Simulation summary

crystal; symmetry; case; method; remark; result; experiment
Ru₂ZrGe; Fm3̄m; -; r2SCAN; -; "molar heat capacity at constant volume at 50 K 18.8 J/(mol K); molar heat capacity at constant volume at 100 K 58.0 J/(mol K); molar heat capacity at constant volume at 200 K 86.0 J/(mol K); molar heat capacity at constant volume at 298 K 93.2 J/(mol K); molar heat capacity at constant volume at 600 K 98.0 J/(mol K); molar heat capacity at constant volume at 1000 K 99.2 J/(mol K)"; -
glassy Si₇₀N₂₂H₈ (2.144 g/cc); -; -; r2SCAN+rVV10; a learned potential made the glass; "phonon contribution to the entropy at room temperature 1.96 k_B per atom; energy of zero-point motion 88.2 meV per atom"; -
Y₅Si₄; P4₁2₁2; -; r2SCAN; -; "energy above the hull (EAH) 11 meV per atom; cohesive energy Ec 5.20 eV atom⁻¹; density of states at the Fermi level 0.79 per eV per atom; band-structure Sommerfeld coefficient γ_band 16.74 mJ/(mol K²); ρ 4.40 g cm⁻³"; Y5Si4 (phase not stated): density 4.51 g/cm³ (X-ray)
Y₃Mg₃PdGe₂; P6̄2m; -; r2SCAN; -; "energy above the hull (EAH) 0.0 meV per atom; cohesive energy Ec 4.07 eV atom⁻¹; density of states at the Fermi level 0.28 per eV per atom; band-structure Sommerfeld coefficient γ_band 5.94 mJ/(mol K²); ρ 5.02 g cm⁻³"; -
Mg3NiPd2; P4/mmm; -; r2SCAN; -; "energy above the hull (EAH) 31 meV per atom; cohesive energy Ec 3.50 eV atom⁻¹; density of states at the Fermi level 0.36 per eV per atom; band-structure Sommerfeld coefficient γ_band 5.16 mJ/(mol K²); ρ 6.33 g cm⁻³"; -
Ta₃NiAl₂N; Fd3̄m; -; r2SCAN; -; "energy above the hull (EAH) 0.0 meV per atom; cohesive energy Ec 6.57 eV atom⁻¹; density of states at the Fermi level 0.42 per eV per atom; band-structure Sommerfeld coefficient γ_band 6.86 mJ/(mol K²); ρ 11.7 g cm⁻³; heat of formation with spin-orbit effects included -0.791 eV atom⁻¹"; -
CoPt₅; C2/m; P = 16 GPa; PBEsol+DMFT; -; electronic specific heat coefficient 66.96 mJ/(mol K²); -
Ni2In3 with Pd on 2 of 8 Ni sites; -; -; r2SCAN; -; "relative volume of formation -10.8 %; enthalpy of formation from the elements -0.300 eV/atom; energy with respect to the most stable combination of other phases 0.0080 eV/atom"; -